Computed values

## Ge2P2S6 (Pc, monoclinic), vacancy on the S sublattice, at (0.97, 0.23, 0.55), Wyckoff 2a
r²SCAN+rVV10 with HSE06 band edges results
remark: further charges may be stable
zero phonon line (hole capture at charge -1): 2.33 eV
relaxation energy (hole capture at charge -1): 0.45 eV
mean phonon energy (hole capture at charge -1): 30 meV
lower bound on the Huang Rhys factor (hole capture at charge -1): 14.9
classical barrier to nonradiative capture (hole capture at charge -1): 1.99 eV
emission peak if radiative (hole capture at charge -1): 1.89 eV

## SrBi6O4(PO4)4 (P-1, triclinic), N incorporated on the O sublattice, 2i Wyckoff site with reduced coordinates (0.32, 0.91, 0.9)
r²SCAN with HSE06 band edges results
remark: further charges may be stable
zero phonon line (electron capture at charge 0): 3.48 eV
relaxation energy (electron capture at charge 0): 1.15 eV
mean phonon energy (electron capture at charge 0): 44 meV
lower bound on the Huang Rhys factor (electron capture at charge 0): 26.3
classical barrier to nonradiative capture (electron capture at charge 0): 1.19 eV
emission peak if radiative (electron capture at charge 0): 2.34 eV

## Sr3W2O9 (C2/c, monoclinic), F incorporated on the O sublattice, Wyckoff site 8f, x = 0.12, y = 0.48, z = 0.91
r²SCAN with HSE06 band edges results
remark: further charges may be stable
zero phonon line (hole capture at charge 0): 3.57 eV
relaxation energy (hole capture at charge 0): 1.03 eV
mean phonon energy (hole capture at charge 0): 77 meV
lower bound on the Huang Rhys factor (hole capture at charge 0): 13.3
classical barrier to nonradiative capture (hole capture at charge 0): 1.56 eV
emission peak if radiative (hole capture at charge 0): 2.54 eV

## rock-salt aluminum nitride, C incorporated on the N sublattice
r²SCAN with HSE06 band edges results
zero phonon line (electron capture at charge 0): 4.98 eV

## ScGa3N4 (Cm), interstitial N
r²SCAN with HSE06 band edges results
zero phonon line (electron capture at charge +2): 2.09 eV
relaxation energy (electron capture at charge +2): 1.28 eV

## inverse spinel zinc orthostannate (P4122, tetragonal), vacancy on the Sn sublattice
r²SCAN with HSE06 band edges results
remark: further charges may be stable
zero phonon line (hole capture at charge -1): 1.78 eV
relaxation energy (hole capture at charge -1): 0.59 eV
mean phonon energy (hole capture at charge -1): 31 meV
lower bound on the Huang Rhys factor (hole capture at charge -1): 18.8
classical barrier to nonradiative capture (hole capture at charge -1): 0.60 eV
emission peak if radiative (hole capture at charge -1): 1.19 eV

## silver cobalt oxide (P63/mmc, hexagonal), O self-interstitial
r²SCAN with HSE06 band edges results
remark: further charges may be stable
zero phonon line (hole capture at charge -2): 2.34 eV
relaxation energy (hole capture at charge -2): 0.06 eV
emission peak if radiative (hole capture at charge -2): 2.27 eV
emission width at 300 K (hole capture at charge -2): 0.14 eV

## Sr7Zr(BO3)6 (R-3, rhombohedral), N incorporated on the O sublattice, Wyckoff site 18f, x = 0.04, y = 0.16, z = 0.38
r²SCAN with HSE06 band edges results
zero phonon line (electron capture at charge 0): 3.61 eV
relaxation energy (electron capture at charge 0): 1.27 eV
mean phonon energy (electron capture at charge 0): 77 meV
lower bound on the Huang Rhys factor (electron capture at charge 0): 16.6
classical barrier to nonradiative capture (electron capture at charge 0): 1.07 eV
emission peak if radiative (electron capture at charge 0): 2.33 eV

## Ba3MgSb2O9 (P63/mmc, hexagonal), Ni incorporated on the Mg sublattice
r²SCAN with HSE06 band edges results
zero phonon line (electron capture at charge +1): 3.97 eV
relaxation energy (electron capture at charge +1): 0.60 eV
mean phonon energy (electron capture at charge +1): 77 meV
lower bound on the Huang Rhys factor (electron capture at charge +1): 7.8
classical barrier to nonradiative capture (electron capture at charge +1): 4.69 eV
emission peak if radiative (electron capture at charge +1): 3.37 eV

## iron trigallide (P42/mnm, tetragonal), Sn incorporated on the Ga sublattice, 8j site at (0.34, 0.34, 0.26)
r²SCAN with HSE06 band edges results
zero phonon line (hole capture at charge 0): 0.66 eV
relaxation energy (hole capture at charge 0): 0.10 eV
emission peak if radiative (hole capture at charge 0): 0.56 eV
emission width at 300 K (hole capture at charge 0): 0.17 eV

## RbZn2(HPO4)(PO4) (P-1, triclinic), vacancy on the Rb sublattice
r²SCAN with HSE06 band edges results
remark: further charges may be stable
zero phonon line (electron capture at charge 0): 4.33 eV
relaxation energy (electron capture at charge 0): 1.21 eV
mean phonon energy (electron capture at charge 0): 78 meV
lower bound on the Huang Rhys factor (electron capture at charge 0): 15.6
classical barrier to nonradiative capture (electron capture at charge 0): 2.00 eV
emission peak if radiative (electron capture at charge 0): 3.12 eV

## Li4WO5 (P-1), C on O's site, site 2i at 0.37 0.18 0.96
r²SCAN with HSE06 band edges results
remark: further charges may be stable
zero phonon line (hole capture at charge -2): 2.92 eV
relaxation energy (hole capture at charge -2): 1.14 eV
mean phonon energy (hole capture at charge -2): 70 meV
lower bound on the Huang Rhys factor (hole capture at charge -2): 16.4
emission peak if radiative (hole capture at charge -2): 1.78 eV

## LuNbO4 (P2/c), Cl on O's site, site 4g at 0.25 0.07 0.59
r²SCAN with HSE06 band edges results
remark: further charges may be stable
zero phonon line (hole capture at charge 0): 3.95 eV
relaxation energy (hole capture at charge 0): 0.73 eV
mean phonon energy (hole capture at charge 0): 73 meV
lower bound on the Huang Rhys factor (hole capture at charge 0): 10.0
classical barrier to nonradiative capture (hole capture at charge 0): 3.55 eV
emission peak if radiative (hole capture at charge 0): 3.22 eV

## La2GaN3 (C2/c), interstitial N
r²SCAN with HSE06 band edges results
remark: further charges may be stable
zero phonon line (electron capture at charge +1): 1.56 eV
emission width at 300 K (electron capture at charge +1): 0.52 eV

## TiSn3O8 (Immm, orthorhombic), interstitial H atom
r²SCAN with HSE06 band edges results
remark: further charges may be stable
zero phonon line (hole capture at charge 0): 3.10 eV
relaxation energy (hole capture at charge 0): 0.78 eV
mean phonon energy (hole capture at charge 0): 78 meV
lower bound on the Huang Rhys factor (hole capture at charge 0): 10.0
classical barrier to nonradiative capture (hole capture at charge 0): 1.74 eV
emission peak if radiative (hole capture at charge 0): 2.33 eV

## rutile tin dioxide (P42/mnm, tetragonal), La incorporated on the Sn sublattice
r²SCAN with HSE06 band edges results
remark: further charges may be stable
zero phonon line (electron capture at charge 0): 1.89 eV
relaxation energy (electron capture at charge 0): 1.09 eV
mean phonon energy (electron capture at charge 0): 57 meV
lower bound on the Huang Rhys factor (electron capture at charge 0): 19.3
classical barrier to nonradiative capture (electron capture at charge 0): 0.15 eV
emission peak if radiative (electron capture at charge 0): 0.80 eV

## sodium thioarsenite (P213, cubic), vacancy on the As sublattice
r²SCAN with HSE06 band edges results
remark: further charges may be stable
zero phonon line (hole capture at charge 0): 1.86 eV
classical barrier to nonradiative capture (hole capture at charge 0): 0.00 eV

## wollastonite (CaSiO3) (P-1), Cl on O's site, site 2i at 0.24 0.63 0.52
r²SCAN with HSE06 band edges results
zero phonon line (hole capture at charge -1): 4.79 eV
relaxation energy (hole capture at charge -1): 1.75 eV
emission peak if radiative (hole capture at charge -1): 3.04 eV
emission width at 300 K (hole capture at charge -1): 0.84 eV

## BaZn(CO3)F2 (P63/m, hexagonal), S incorporated on the F sublattice
r²SCAN with HSE06 band edges results
remark: further charges may be stable
zero phonon line (electron capture at charge 0): 4.10 eV
relaxation energy (electron capture at charge 0): 1.18 eV
mean phonon energy (electron capture at charge 0): 46 meV
lower bound on the Huang Rhys factor (electron capture at charge 0): 25.6
classical barrier to nonradiative capture (electron capture at charge 0): 1.82 eV
emission peak if radiative (electron capture at charge 0): 2.93 eV

## tetragonal garnet calcium metagermanate, Al incorporated on the Ge sublattice, 8d site (0, 0, 0.5)
r²SCAN with HSE06 band edges results
remark: further charges may be stable
zero phonon line (electron capture at charge 0): 3.41 eV
relaxation energy (electron capture at charge 0): 1.23 eV
mean phonon energy (electron capture at charge 0): 60 meV
lower bound on the Huang Rhys factor (electron capture at charge 0): 20.6
classical barrier to nonradiative capture (electron capture at charge 0): 0.96 eV
emission peak if radiative (electron capture at charge 0): 2.17 eV

## ScNbO4 (Pnc2), Ti on Nb's site
r²SCAN with HSE06 band edges results
zero phonon line (electron capture at charge 0): 3.82 eV

## AlWO4 (C2/m, monoclinic), N incorporated on the O sublattice, 4i Wyckoff site with reduced coordinates (0.39, 0, 0.22)
r²SCAN with HSE06 band edges results
zero phonon line (hole capture at charge -1): 1.51 eV
relaxation energy (hole capture at charge -1): 0.88 eV
classical barrier to nonradiative capture (hole capture at charge -1): 0.11 eV
emission peak if radiative (hole capture at charge -1): 0.63 eV

## Ga3AlP4 (I-42m, tetragonal), O incorporated on the P sublattice
r²SCAN with HSE06 band edges results
zero phonon line (hole capture at charge 0): 1.38 eV
relaxation energy (hole capture at charge 0): 0.37 eV
mean phonon energy (hole capture at charge 0): 31 meV
classical barrier to nonradiative capture (hole capture at charge 0): 0.69 eV
emission peak if radiative (hole capture at charge 0): 1.01 eV
emission width at 300 K (hole capture at charge 0): 0.34 eV

## CuNbO3 (C2/m, monoclinic), C incorporated on the O sublattice, 4i Wyckoff site with reduced coordinates (0.13, 0, 0.44)
r²SCAN with HSE06 band edges results
remark: further charges may be stable
zero phonon line (electron capture at charge +3): 1.24 eV
classical barrier to nonradiative capture (electron capture at charge +3): 0.12 eV

## Rb2CuTaSe4 (Fddd), W on Ta's site
r²SCAN+rVV10 with HSE06 band edges results
zero phonon line (hole capture at charge 0): 1.51 eV
relaxation energy (hole capture at charge 0): 0.23 eV
mean phonon energy (hole capture at charge 0): 25 meV
lower bound on the Huang Rhys factor (hole capture at charge 0): 9.5
classical barrier to nonradiative capture (hole capture at charge 0): 1.74 eV
emission peak if radiative (hole capture at charge 0): 1.28 eV

## 2H-tungsten diselenide, Mn incorporated on the W sublattice
HSE06 results
zero phonon line (hole capture at charge -1): 0.93 eV
relaxation energy (hole capture at charge -1): 0.05 eV
emission peak if radiative (hole capture at charge -1): 0.88 eV
emission width at 300 K (hole capture at charge -1): 0.12 eV

## tetragonal zirconia, interstitial Cu atom
DD-RSH-CAM results
remark: further charges may be stable
zero phonon line (hole capture at charge +1): 3.61 eV
relaxation energy (hole capture at charge +1): 1.47 eV
mean phonon energy (hole capture at charge +1): 54 meV
lower bound on the Huang Rhys factor (hole capture at charge +1): 27.0
classical barrier to nonradiative capture (hole capture at charge +1): 0.78 eV
emission peak if radiative (hole capture at charge +1): 2.14 eV

## NdMoO4Br (P-1), interstitial H
r²SCAN with HSE06 band edges results
zero phonon line (hole capture at charge 0): 2.02 eV
relaxation energy (hole capture at charge 0): 1.19 eV
mean phonon energy (hole capture at charge 0): 77 meV
classical barrier to nonradiative capture (hole capture at charge 0): 0.15 eV
emission peak if radiative (hole capture at charge 0): 0.83 eV
emission width at 300 K (hole capture at charge 0): 0.75 eV

## 3R-molybdenum sulfide selenide (R3m, rhombohedral), interstitial H atom
r²SCAN+rVV10 with HSE06 band edges results
remark: further charges may be stable
zero phonon line (hole capture at charge 0): 0.95 eV
relaxation energy (hole capture at charge 0): 0.08 eV
emission peak if radiative (hole capture at charge 0): 0.87 eV
emission width at 300 K (hole capture at charge 0): 0.15 eV

## TlCd(NO2)3 (R3), interstitial Cd
r²SCAN with HSE06 band edges results
remark: further charges may be stable
zero phonon line (hole capture at charge +1): 1.59 eV
relaxation energy (hole capture at charge +1): 0.93 eV
mean phonon energy (hole capture at charge +1): 98 meV

## SrB2S4 (P21/c, monoclinic), Si incorporated on the B sublattice, 4e Wyckoff site, (x, y, z) = (0.47, 0.58, 0.57)
r²SCAN with HSE06 band edges results
zero phonon line (hole capture at charge -1): 2.12 eV
relaxation energy (hole capture at charge -1): 1.07 eV
mean phonon energy (hole capture at charge -1): 36 meV
classical barrier to nonradiative capture (hole capture at charge -1): 0.25 eV
emission peak if radiative (hole capture at charge -1): 1.04 eV
emission width at 300 K (hole capture at charge -1): 0.60 eV

## scheelite-type scandium vanadate, F incorporated on the O sublattice
r²SCAN with HSE06 band edges results
remark: further charges may be stable
zero phonon line (hole capture at charge 0): 2.60 eV
relaxation energy (hole capture at charge 0): 0.86 eV
mean phonon energy (hole capture at charge 0): 80 meV
classical barrier to nonradiative capture (hole capture at charge 0): 0.89 eV
emission peak if radiative (hole capture at charge 0): 1.75 eV
emission width at 300 K (hole capture at charge 0): 0.65 eV